Computed values

crystal, symmetry, functional, theoretical energy band gap [eV]
hexagonal Ti4C2PSe, P-6m2, DFT (r2SCAN), 0.00